DFT results

Within r²SCAN+rVV10 with HSE06 band edges, NbSi₂(0001) deposited on ThO₂(111) (remark: this method failed a lab check: a barrier's change between two metals on one substrate) is found to have an electron barrier height of 1.82 eV and a hole barrier height of 4.21 eV.
Within r2SCAN, BiAlO3 [P4mm] (remark: signs depend on the cell's orientation) is found to have a nonlinear optical coefficient d33 of -5.43 pm/V and a nonlinear optical coefficient d31 of -3.28 pm/V.
Within Boltzmann equation in PET-OMat, on a structure that the potential relaxed and DFT didn't, CuRh₂ThO₆ [Cmmm, #65] (temperature: 300) is found to have an average lattice thermal conductivity at 300 K from the Boltzmann transport equation with a machine-learned potential of 12.53 W m⁻¹ K⁻¹, a κph at 300 K along the most thermally conductive direction, from the BTE using a machine learning potential (MLP) of 14.70 W m⁻¹ K⁻¹, a lowest principal lattice thermal conductivity (LTC) at 300 K from a phonon BTE calculation with a machine learning potential (MLP) of 10.91 W m⁻¹ K⁻¹, a max-to-min anisotropy ratio of the phonon thermal conductivity at 300 K from BTE calculations with a machine-learned force field of 1.35, a directionally averaged lattice thermal conductivity κL of the isotopically pure crystal at 300 K from the phonon BTE with an ML potential of 12.56 W m⁻¹ K⁻¹ and a mean relative phonon linewidth at 300 K (BTE, machine-learning potential) of 1.79 %.
Cs₂MgFe(CN)₆ [Fm-3m, #225] was studied in r2SCAN, where its lattice vibrational free energy at 50 K equals 98 meV/atom, its lattice vibrational free energy at 100 K equals 94 meV/atom, its lattice vibrational free energy at 200 K equals 80 meV/atom, its lattice vibrational free energy at 298 K equals 59 meV/atom, its lattice vibrational free energy at 600 K equals -38 meV/atom and its lattice vibrational free energy at 1000 K equals -219 meV/atom.
Within r2SCAN, Sc₃Pd₄Cu [R-3m, #166] is found to have a Sc 3d electron count per atom (filled states) of 1.7, an occupied Sc 3d band center relative to the Fermi level of -2.71 eV, a Pd 4d electron count per atom (filled states) of 9.3, an occupied Pd 4d band center relative to the Fermi level of -3.67 eV, a Cu 3d electron count per atom (filled states) of 9.8 and an occupied Cu 3d band center relative to the Fermi level of -2.53 eV.
Within HSE06, Tl₃V₂F₇ [I4/mmm, #139] is found to have a largest magnitude of the magnetisation integrated over one V-centred atomic sphere of 2.25 μ_B.
Within MACE-MPA-0 (machine-learned potential), Y₆As₂PSb₃ [C2/m, #12] (remark: without LO-TO splitting) is found to have a highest Γ-point phonon frequency of 231 cm-1.
Within r2SCAN, Na₃TiF₈ [Cmcm, #63] is found to have an E(VB) − E(VB−1) in the spin channel of the valence-band maximum of 0.00 eV.
Na₂HoMoO₄(PO₄) [Ibca, #73] was studied in r2SCAN, where its phonon cutoff frequency equals 1156 cm-1.
Within r²SCAN+rVV10, amorphous SiSe (atomic ratio Si:Se = 43:57) (remark: a learned potential made the glass) is found to have a harmonic lattice specific heat CV at 500 K of 0.415 J/(g K) and a harmonic lattice specific heat CV at 600 K of 0.422 J/(g K).
Interstitial Cu in amorphous MgAl2O4 was studied in HSE06 (remark: this method missed its lab check; a learned potential made the glass), where its standard deviation over sites of the vertical charge transition level above the VBM, charge +3 to +2 equals 0.45 eV, its standard deviation over sites of the vertical charge transition level above the VBM, charge +2 to +1 equals 0.55 eV, its standard deviation over sites of the vertical charge transition level above the VBM, charge +1 to +2 equals 0.29 eV, its standard deviation over sites of the vertical charge transition level above the VBM, charge 0 to +1 equals 0.45 eV and its standard deviation over sites of the vertical charge transition level above the VBM, charge -1 to 0 equals 0.50 eV.
Within r²SCAN+rVV10, BiMo₂O₇(O₃) [P2₁/m, #11] is found to have a net spin moment of 0.1 Bohr magnetons per atom.
A (100) slab of In₂Ga₃P₅ [I-4m2, #119] (4.0 Å thick layer) was studied in HSEsol+SOC, where its surface ionization potential (IP) equals 5.8 eV.
Within r2SCAN, amorphous B–Al–Ba–O (17.5 at.% B, 16.2 at.% Al, 7.9 at.% Ba and 58.4 at.% O) (remark: a learned potential made the glass) is found to have a DC dielectric constant of 7.308.
Within r2SCAN, Mo2Ni6Rh [C2/m] is found to have a computed energy gap of 0.0 eV.
Within r2SCAN, v(Cd)⁰ in Cd₂GeP₄ [Pnma, #62] (μ_Cd at the Cd-rich limit) is found to have an unrelaxed E_form of 2.24 eV and a total moment difference (final − initial) of 0.0 μ_B.